A (111)-oriented surface of ScHfGe2 (space group Amm2, no. 38) (top layer Ge, then Hf) was studied in DFT-r2SCAN, where its work function equals 4.15 eV.

A (011)-oriented surface of RuSbAs (space group Pmn21, no. 31) (top layer a half layer of Sb, then Sb and Ru) was studied in DFT-r2SCAN, where its work function equals 4.35 eV.

An isolated sheet of Si2Te (space group Cmcm, no. 63) (1-layer-thick film) was studied in rVV10, where its work function equals 4.10 eV.

A (310)-oriented surface of Ta4CoBe (space group P4/mcc, no. 124) (non-spin-polarized) was studied in DFT-r2SCAN, where its work function equals 4.23 eV.

Within DFT-r2SCAN, the (010) surface of Nd2Zn5Sn (space group Cmcm) (ending in half a plane of Sn over 2 Nd) is found to have a work function of 3.59 eV.

A (10-10)-oriented surface of CrRhAs (space group P-62m, no. 189) (top layer Rh, then As, Cr, Cr, As, Rh and CrRhAs) was studied in DFT-r2SCAN, where its work function equals 4.45 eV.

A (010)-oriented surface of Ca6PdAu5 (space group Cmmm, no. 65) (film 15.1 angstroms in thickness) was studied in DFT-r2SCAN, where its work function equals 2.86 eV.

Within DFT-r2SCAN, the (012) surface of SrAg2In2 (space group Pnma) is found to have a work function of 3.39 eV.